We ran r²SCAN+U on Ca1 Cu3 Ga2 O12 Ru2 (C2/m) and found that its avg. Bader charge (Ca) is 1.62 e, its avg. Bader charge (Cu) is 1.22 e, its avg. Bader charge (Ga) is 2.03 e, its avg. Bader charge (Ru) is 2.09 e and its avg. Bader charge (O) is -1.13 e. We ran DFT-r2SCAN on Rh1 Ta5 (C2/m) and found that its avg. Bader charge (Ta) is 0.28 e and its avg. Bader charge (Rh) is -1.38 e. We ran DFT-r2SCAN on N2 P1 Ti4 (Cmcm) and found that its avg. Bader charge (Ti) is 1.42 e, its avg. Bader charge (P) is -1.89 e and its avg. Bader charge (N) is -1.89 e. When RbHfF5 (Cmce) is calculated with DFT-r2SCAN, the avg. Bader charge (Rb) is 0.93 e, the avg. Bader charge (Hf) is 2.93 e and the avg. Bader charge (F) is -0.77 e. When Ba1 Co4 La8 (I4/m) is calculated with DFT-r2SCAN, the avg. Bader charge (Ba) is 0.41 e, the avg. Bader charge (La) is 0.74 e and the avg. Bader charge (Co) is -1.59 e. When In1 Y2 Zn1 (P4/mmm) is calculated with DFT-r2SCAN, the avg. Bader charge (Y) is 1.44 e, the avg. Bader charge (Zn) is -1.45 e and the avg. Bader charge (In) is -1.43 e. When Br6 La4 Si1 (Pbam) is calculated with r²SCAN+rVV10, the avg. Bader charge (La) is 1.64 e, the avg. Bader charge (Si) is -2.09 e and the avg. Bader charge (Br) is -0.75 e. We ran DFT-r2SCAN on La4 O4 Te3 (Amm2) and found that its avg. Bader charge (La) is 2.02 e, its avg. Bader charge (O) is -1.37 e and its avg. Bader charge (Te) is -0.86 e. When Au1 In1 Pd1 Zn1 (F-43m) is calculated with DFT-r2SCAN, the avg. Bader charge (Pd) is -0.51 e, the avg. Bader charge (Au) is -0.78 e, the avg. Bader charge (Zn) is 0.52 e and the avg. Bader charge (In) is 0.77 e. We ran DFT-r2SCAN on Ge2 Pd1 Sc2 (P4/mbm) and found that its avg. Bader charge (Sc) is 1.52 e, its avg. Bader charge (Pd) is -0.99 e and its avg. Bader charge (Ge) is -1.03 e. When K2 S6 Sc2 Zr1 (C2/m) is calculated with r²SCAN+rVV10, the avg. Bader charge (K) is 0.82 e, the avg. Bader charge (Sc) is 1.88 e, the avg. Bader charge (Zr) is 2.23 e and the avg. Bader charge (S) is -1.27 e. We ran r²SCAN+rVV10 on Al2SbAs (I-42d) and found that its avg. Bader charge (Al) is 1.95 e, its avg. Bader charge (Sb) is -1.84 e and its avg. Bader charge (As) is -2.07 e. We ran DFT-r2SCAN on Ca2 La1 N4 V1 (Pmn2_1) and found that its avg. Bader charge (Ca) is 1.46 e, its avg. Bader charge (La) is 1.86 e, its avg. Bader charge (V) is 1.93 e and its avg. Bader charge (N) is -1.68 e. When K6H2Cl3F (C2/m) is calculated with r²SCAN+rVV10, the avg. Bader charge (K) is 0.83 e, the avg. Bader charge (H) is -0.78 e, the avg. Bader charge (Cl) is -0.84 e and the avg. Bader charge (F) is -0.88 e. When Cs3Ga4Al5 (I-4m2) is calculated with DFT-r2SCAN, the avg. Bader charge (Cs) is 0.66 e, the avg. Bader charge (Ga) is -1.03 e and the avg. Bader charge (Al) is 0.43 e. When As3 Cl1 O6 Pb2 (Pnma) is calculated with r²SCAN+rVV10, the avg. Bader charge (Pb) is 1.43 e, the avg. Bader charge (As) is 1.77 e, the avg. Bader charge (O) is -1.23 e and the avg. Bader charge (Cl) is -0.75 e.